compound	space group	method	result
Mg3RuRh2Sn3	P-62m	r²SCAN	field gradient Vzz (Mg) -0.68 ×10²¹ V/m²; field gradient's asymmetry (Mg) 0.63; quadrupole coupling size (Mg) 3.28 MHz; highest NQR line (Mg) 0.922 MHz; field gradient Vzz (Ru) 9.33 ×10²¹ V/m²; field gradient's asymmetry (Ru) 0.00
Y$_{2}$As	Cmcm, No. 63	r2SCAN+rVV10	field gradient Vzz (As) -5.55 ×10²¹ V/m²; field gradient's asymmetry (As) 0.50; quadrupole coupling size (As) 41.8 MHz; highest NQR line (As) 21.7 MHz
La$_{5}$IrSi$_{2}$	Pnma, No. 62	r²SCAN	field gradient Vzz (Si) 1.24 ×10²¹ V/m²; field gradient's asymmetry (Si) 0.94
Mg2PdAu6	C2/m	r²SCAN	field gradient Vzz (Mg) -0.29 ×10²¹ V/m²; field gradient's asymmetry (Mg) 0.62; quadrupole coupling size (Mg) 1.41 MHz; highest NQR line (Mg) 0.398 MHz; field gradient Vzz (Pd) -5.53 ×10²¹ V/m²; field gradient's asymmetry (Pd) 0.41
Ag2RuBr4F2	C2/m	r2SCAN+rVV10	field gradient Vzz (Br) 26.6 ×10²¹ V/m²; field gradient's asymmetry (Br) 0.34; quadrupole coupling size (Br) 198 MHz; highest NQR line (Br) 101 MHz; field gradient Vzz (F) 11.5 ×10²¹ V/m²; field gradient's asymmetry (F) 0.06
BaSr$_{2}$Pd	Pnna, No. 52	r²SCAN	field gradient Vzz (Ba) -4.93 ×10²¹ V/m²; field gradient's asymmetry (Ba) 0.56; quadrupole coupling size (Ba) 28.2 MHz; highest NQR line (Ba) 14.8 MHz; field gradient Vzz (Sr) 3.60 ×10²¹ V/m²; field gradient's asymmetry (Sr) 0.24
Ta2CTe2	R-3m	r2SCAN+rVV10	field gradient Vzz (Ta) -4.31 ×10²¹ V/m²; field gradient's asymmetry (Ta) 0.00; quadrupole coupling size (Ta) 330 MHz; highest NQR line (Ta) 70.8 MHz; field gradient Vzz (C) -0.04 ×10²¹ V/m²; field gradient Vzz (Te) -14.8 ×10²¹ V/m²
RbNa$_{2}$NpO$_{5}$	Immm, No. 71	r²SCAN	field gradient Vzz (Rb) 6.87 ×10²¹ V/m²; field gradient's asymmetry (Rb) 0.26; quadrupole coupling size (Rb) 22.2 MHz; highest NQR line (Rb) 11.2 MHz; field gradient Vzz (Na) 1.34 ×10²¹ V/m²; field gradient's asymmetry (Na) 0.59
Ag$_{3}$NpI$_{2}$Br$_{6}$	C2/m, No. 12	r2SCAN+U	field gradient Vzz (I) -47.2 ×10²¹ V/m²; field gradient's asymmetry (I) 0.42; quadrupole coupling size (I) 785 MHz; highest NQR line (I) 228 MHz
Sr$_{2}$PdSb	P2$_{1}$/m, No. 11	r2SCAN+rVV10	field gradient Vzz (Pd) 13.9 ×10²¹ V/m²; field gradient's asymmetry (Pd) 0.78; quadrupole coupling size (Pd) 221 MHz; highest NQR line (Pd) 60.8 MHz; field gradient Vzz (Sb) -7.40 ×10²¹ V/m²; field gradient's asymmetry (Sb) 0.12
YMg$_{2}$Zn$_{4}$	Immm, No. 71	r²SCAN	field gradient Vzz (Y) -4.66 ×10²¹ V/m²; field gradient's asymmetry (Y) 0.60; field gradient Vzz (Mg) -0.79 ×10²¹ V/m²; field gradient's asymmetry (Mg) 0.11; quadrupole coupling size (Mg) 3.78 MHz; highest NQR line (Mg) 1.13 MHz
YThPd$_{2}$	Amm2, No. 38	r²SCAN	field gradient Vzz (Y) -1.71 ×10²¹ V/m²; field gradient's asymmetry (Y) 0.22; field gradient Vzz (Th) -11.6 ×10²¹ V/m²; field gradient's asymmetry (Th) 0.76; quadrupole coupling size (Th) 872 MHz; highest NQR line (Th) 240 MHz
Ba$_{3}$CuSb$_{2}$O$_{9}$	Cc, No. 9	r2SCAN+U	field gradient Vzz (Cu) -20.1 ×10²¹ V/m²; field gradient's asymmetry (Cu) 0.12; quadrupole coupling size (Cu) 107 MHz; highest NQR line (Cu) 53.6 MHz
ZnCrP2O7	P21/c	r2SCAN+U	field gradient Vzz (Zn) 7.20 ×10²¹ V/m²; field gradient's asymmetry (Zn) 0.26; quadrupole coupling size (Zn) 21.3 MHz; highest NQR line (Zn) 6.29 MHz; field gradient Vzz (Cr) -5.62 ×10²¹ V/m²; field gradient's asymmetry (Cr) 0.48
YZnInTe$_{3}$	Pnma, No. 62	r2SCAN+rVV10	field gradient Vzz (In) -1.68 ×10²¹ V/m²; field gradient's asymmetry (In) 0.61; quadrupole coupling size (In) 31.3 MHz; highest NQR line (In) 5.05 MHz
NaMgCrF$_{6}$	P$\bar{3}$1c, No. 163	r2SCAN+U	field gradient Vzz (Na) -0.113 ×10²¹ V/m²; field gradient's asymmetry (Na) 0.00; quadrupole coupling size (Na) 0.283 MHz; highest NQR line (Na) 0.141 MHz; field gradient Vzz (Mg) 0.71 ×10²¹ V/m²; field gradient's asymmetry (Mg) 0.00
Ba$_{8}$Bi$_{5}$Sb	I$\bar{4}$, No. 82	r2SCAN+rVV10	field gradient Vzz (Sb) 3.32 ×10²¹ V/m²; field gradient's asymmetry (Sb) 0.00; quadrupole coupling size (Sb) 43.5 MHz; highest NQR line (Sb) 13.1 MHz
Na$_{2}$InPuBr$_{8}$	P2/m, No. 10	r2SCAN+U	field gradient Vzz (Na) 0.65 ×10²¹ V/m²; field gradient's asymmetry (Na) 0.24; quadrupole coupling size (Na) 1.64 MHz; highest NQR line (Na) 0.828 MHz; field gradient Vzz (In) -7.97 ×10²¹ V/m²; field gradient's asymmetry (In) 0.17
C₇H₁₆AgN₃O₄	P1̄	r2SCAN+rVV10	field gradient Vzz (Ag) -26.9 ×10²¹ V/m²; field gradient's asymmetry (Ag) 0.08
MnPdRhO$_{6}$	P$\bar{3}$1c, No. 163	r²SCAN	field gradient Vzz (Mn) 0.30 ×10²¹ V/m²; field gradient's asymmetry (Mn) 0.00; quadrupole coupling size (Mn) 2.36 MHz; highest NQR line (Mn) 0.709 MHz; field gradient Vzz (Rh) 11.9 ×10²¹ V/m²; field gradient's asymmetry (Rh) 0.00
LiAc$_{4}$AuO$_{8}$	Cmmm, No. 65	r²SCAN	field gradient Vzz (Li) 0.32 ×10²¹ V/m²; field gradient's asymmetry (Li) 0.01; quadrupole coupling size (Li) 0.314 MHz; highest NQR line (Li) 0.157 MHz
K2PbCeS4	P2/m	r2SCAN+rVV10	field gradient Vzz (Pb) 3.77 ×10²¹ V/m²; field gradient's asymmetry (Pb) 0.13
HgMn(SeO$_{4}$)$_{2}$	C2/m, No. 12	r2SCAN+U	field gradient Vzz (Mn) -2.43 ×10²¹ V/m²; field gradient's asymmetry (Mn) 0.34; quadrupole coupling size (Mn) 19.4 MHz; highest NQR line (Mn) 5.70 MHz; field gradient Vzz (Se) 1.43 ×10²¹ V/m²; field gradient's asymmetry (Se) 0.93
Ba2ZrS4	P21/m	r2SCAN+rVV10	field gradient Vzz (Zr) 4.74 ×10²¹ V/m²; field gradient's asymmetry (Zr) 0.26; quadrupole coupling size (Zr) 20.2 MHz; highest NQR line (Zr) 5.97 MHz
HfZrNi$_{10}$	Pmmm, No. 47	r²SCAN	field gradient Vzz (Hf) 25.4 ×10²¹ V/m²; field gradient's asymmetry (Hf) 0.01; quadrupole coupling size (Hf) 2070 MHz; highest NQR line (Hf) 444 MHz; field gradient Vzz (Zr) 9.74 ×10²¹ V/m²; field gradient's asymmetry (Zr) 0.00
TiCoPdZn	P4mm, No. 99	r²SCAN	field gradient Vzz (Zn) -1.99 ×10²¹ V/m²; field gradient's asymmetry (Zn) 0.00; quadrupole coupling size (Zn) 5.87 MHz; highest NQR line (Zn) 1.76 MHz
Ti$_{6}$AgIn$_{5}$	Cmmm, No. 65	r²SCAN	field gradient Vzz (Ag) -8.99 ×10²¹ V/m²; field gradient's asymmetry (Ag) 0.05
Sc$_{3}$Ni$_{2}$Sn$_{4}$	C2/m, No. 12	r²SCAN	field gradient Vzz (Ni) -1.36 ×10²¹ V/m²; field gradient's asymmetry (Ni) 0.22; quadrupole coupling size (Ni) 5.34 MHz; highest NQR line (Ni) 2.69 MHz
YbPdIn4	Cmcm	r²SCAN	field gradient Vzz (Pd) 1.76 ×10²¹ V/m²; field gradient's asymmetry (Pd) 0.36; quadrupole coupling size (Pd) 28.1 MHz; highest NQR line (Pd) 8.25 MHz
Sc2InSi	Amm2	r²SCAN	field gradient Vzz (In) 7.85 ×10²¹ V/m²; field gradient's asymmetry (In) 0.99; quadrupole coupling size (In) 147 MHz; highest NQR line (In) 22.4 MHz; field gradient Vzz (Si) -1.56 ×10²¹ V/m²; field gradient's asymmetry (Si) 0.30
CoAgAl$_{2}$	P4/mmm, No. 123	r²SCAN	field gradient Vzz (Co) 0.05 ×10²¹ V/m²; field gradient's asymmetry (Co) 0.00; quadrupole coupling size (Co) 0.471 MHz; highest NQR line (Co) 0.101 MHz; field gradient Vzz (Ag) 1.37 ×10²¹ V/m²; field gradient's asymmetry (Ag) 0.00
Sr$_{3}$PdAg	P2$_{1}$/c, No. 14	r²SCAN	field gradient Vzz (Pd) -6.25 ×10²¹ V/m²; field gradient's asymmetry (Pd) 0.07; quadrupole coupling size (Pd) 99.7 MHz; highest NQR line (Pd) 29.9 MHz; field gradient Vzz (Ag) 5.60 ×10²¹ V/m²; field gradient's asymmetry (Ag) 0.85